DFT results

a mercuric iodide/In2Se3-oct heterobilayer was studied in r2SCAN+rVV10, where its areal binding energy equals 9.44 meV/Å², its interlayer separation equals 3.599 Å and its dipole-induced potential step at the interface equals -0.057 eV.
Within r2SCAN+rVV10, an indium oxybromide/gallium selenide heterobilayer is found to have an areal binding energy of 10.4 meV/Å², an interlayer separation of 3.46 Å and a dipole-induced potential step at the interface of 0.000404 eV.